Computed values

Task: estimate the PET-OMat-S (machine-learned potential) result for trigonal SrZn$_{2}$P$_{2}$ in P$\bar{3}$m1.
Answer: conventional cell volume (5 atoms) 104.7 Å³

Q: What does DFT-r2SCAN give for InN in F-43m?
A: The conventional cell volume (Z = 4) is 125.0 Å³.

Task: estimate the PET-OMAD-S (machine-learned potential) result for orthorhombic YSc$_{2}$Cu in Cmcm.
Answer: conventional cell volume 353.6 Å³ and number of atoms in the cell 16

Q: What does DFT (LDA) give for ZnP4 in P21/c?
A: The conventional cell volume (10 atoms) is 174.5 Å³.

Task: estimate the r2SCAN+rVV10 result for rhombohedral TiGePo in R$\bar{3}$m.
Answer: conventional cell volume (hexagonal axes, Z = 6) 419.2 Å³

Task: estimate the DFT (LDA) result for InPS3 in Immm.
Answer: conventional cell volume (20 atoms) 424.4 Å³

Task: estimate the LDA+U result for trigonal ScCu$_{2}$GaO$_{4}$ in P$\bar{3}$m1.
Answer: conventional cell volume 91.63 Å³ and number of formula units Z 1

Task: estimate the r2SCAN+rVV10 result for trigonal Ba(PF$_{6}$)$_{2}$ in P$\bar{3}$m1.
Answer: conventional cell volume (15 atoms) 198.3 Å³

Task: estimate the rVV10 result for tetragonal CaMgZn$_{2}$Ga in I$\bar{4}$m2.
Answer: conventional cell volume 210.1 Å³ and number of formula units Z 2

Q: What does PET-MAD-S 1.6 (machine-learned potential) give for In2NAs in P3m1?
A: The conventional cell volume is 85.76 Å³ and the number of atoms in the cell is 4.

Q: What does SevenNet-0 (machine-learned potential) give for monoclinic Al$_{7}$N$_{2}$P$_{2}$As$_{3}$ in Cm?
A: The conventional cell volume is 506.4 Å³ and the number of atoms in the cell is 28.

Task: estimate the DFT-r2SCAN result for triclinic MgBeGe$_{2}$P$_{3}$Sb in P1.
Answer: conventional cell volume (Z = 1) 172.5 Å³ and volume per atom 21.57 Å³